When K2CdSiO4 (Pca21) is calculated with r2SCAN shifted to the HSE06 gap, the static refractive index n(0) is 1.65, the ε∞ is 2.74, the optical constant n at 589 nm is 1.68, the long-wavelength refractive-index anisotropy is 0.003, the birefringence at 589 nm is 0.004 and the Abbe value is 44.
We ran r²SCAN on RhCo2Fe3 (P4/mmm, No. 123) and found that its μ0M is 2.25 T and its spin polarization ratio at the Fermi level is -50 %.
We ran r²SCAN on LiAg(NO3)2 (C2/c) and found that its effective mass of electrons at an angle of 19° to the normal of the (100) plane is 1.2 m0, its b-axis electron effective mass is 1.8 m0 and its electron effective mass at 19° from the c axis is 6.3 m0.
We ran r²SCAN on Li2CdGeS4 (Pmn21) and found that its highest thickness-shear piezoelectric coupling K² is 3.7 %, its thin-film piezo coefficient e31f (max.) is 0.32 C/m2 and its maximum thin-film energy harvesting figure of merit is 1.4 GPa.